GaAl3N2P2 [P3m1], (11-20) surface, 8.7 Å film / HSE06 / surface ionization potential (IP) 5.54 eV
Rb2RhF6 [P-3m1], (11-20) surface, 8.8 Å film / HSE06 / surface ionization potential (IP) 7.55 eV
SrBi<sub>4</sub>Ta<sub>2</sub>O<sub>11</sub>Te(1 0 0) surface [Pmc2<sub>1</sub>, orthorhombic] / r2SCAN / surface ionization potential (IP) 5.48 eV
Sr<sub>3</sub>Ti<sub>2</sub>O<sub>5</sub>F<sub>4</sub>(0 0 1) surface [I4/mmm, tetragonal], top layer half a layer of F, then Sr, from the bulk band edges / HSE06 / surface ionization potential (IP) 7.95 eV
Ba(BF<sub>4</sub>)F(0 0 1) surface [P2<sub>1</sub>, monoclinic] / r2SCAN / surface ionization potential (IP) 10.39 eV
Ag<sub>2</sub>GeS<sub>2</sub>Se(1 0 0) surface [Cmc2<sub>1</sub>, orthorhombic], 11.8 Å thick / HSE06 / surface ionization potential (IP) 6.12 eV
Ba<sub>3</sub>TaAs<sub>3</sub>O(0 1 0) surface [Pnma, orthorhombic], top layer Ba, then As, from the bulk band edges / HSE06 / surface ionization potential (IP) 3.49 eV
LiLuSiO<sub>4</sub>(1 1 0) surface [Pnma, orthorhombic] / r2SCAN / surface ionization potential (IP) 5.84 eV
RbCdBr<sub>3</sub>(1 0 0) surface [Pnma, orthorhombic], top layer Br, then Rb, from the bulk band edges / HSE06 / surface ionization potential (IP) 7.36 eV
BaDy<sub>2</sub>NiO<sub>5</sub>(1 0 0) surface [Immm, orthorhombic], 5.6 Å thick / PBEsol / surface ionization potential (IP) 2.82 eV
Ca2AlTaO6 [P21/c], (10-1) surface, ending in half a plane of O over half a plane of O, O, Ca2AlTa, O and 2 O, from the bulk band edges / HSE06 / surface ionization potential (IP) 7.90 eV
B1 BaSe(1 1 0) surface, top layer half a layer of BaSe, then BaSe, from the bulk band edges / HSE06 / surface ionization potential (IP) 4.92 eV; vs experiment: BaSe (cubic, Fm-3m): surface ionisation energy = 4.7 eV (298 K, photoelectric threshold)
Ba<sub>2</sub>Cu<sub>2</sub>ThSe<sub>5</sub>(1 0 -1) surface [C2/m, monoclinic] / r2SCAN / surface ionization potential (IP) 4.96 eV
SrNi<sub>2</sub>ZnF<sub>8</sub>(1 0 0) surface [Cmmm, orthorhombic], 10.2 Å thick / WC / surface ionization potential (IP) 6.66 eV
vacancy-ordered double perovskite Rb<sub>2</sub>PdBr<sub>6</sub>(1 1 0) surface, 10.9 Å thick / HISS / surface ionization potential (IP) 7.61 eV
Sn<sub>5</sub>O<sub>2</sub>(PO<sub>4</sub>)<sub>2</sub>(1 1 0) surface [P-1, triclinic], top layer O, then Sn, from the bulk band edges / r2SCAN / surface ionization potential (IP) 5.66 eV
Ag<sub>2</sub>CdSiSeS<sub>3</sub>(1 1 0) surface [Cm, monoclinic], top layer half a layer of Cd, then S, from the bulk band edges / HSE06 / surface ionization potential (IP) 6.10 eV
2H-WTe<sub>2</sub>(0001) surface, top layer Te, then W, from the bulk band edges / r²SCAN+rVV10 / surface ionization potential (IP) 4.79 eV
CuC<sub>4</sub>ONH<sub>7</sub>Cl(1 1 0) surface [C2/m, monoclinic], top layer O, then H, from the bulk band edges / r²SCAN+rVV10 / surface ionization potential (IP) 5.50 eV
Pb<sub>3</sub>SnTe<sub>4</sub>(1 1 1) surface [P4/mmm, tetragonal], top layer PbTe, then PbTe and PbTe, from the bulk band edges / HSE06 / surface ionization potential (IP) 4.29 eV
Ba2CaWN4 [Fddd], (001) surface, ending in Ba over Ca, from the bulk band edges / r2SCAN / surface ionization potential (IP) 2.19 eV
SnHgSe2 [R3m], sheet, 1 layer / HSE06+D3(BJ) (remark: doubtful) / surface ionization potential (IP) 5.14 eV
ferruccite (NaBF4) [Cmcm], (100) surface, ending in F over NaBF2, from the bulk band edges / r2SCAN / surface ionization potential (IP) 10.17 eV
ordered Mg<sub>0.5</sub>Cd<sub>0.25</sub>Zn<sub>0.25</sub>Se(11-20) surface [P3m1, trigonal], 4.2 Å thick / HSE06 / surface ionization potential (IP) 6.78 eV